First-principles data

## MoN2 (molybdenum nitride) (P-6m2)
r²SCAN results
remark: without LO-TO splitting
ω_max(Γ): 1085 1/cm

## FrRbAg2Te2 (francium rubidium silver telluride) (P-3m1), external pressure of 3 GPa
HSE results
remark: without LO-TO splitting
ω_max(Γ): 151 1/cm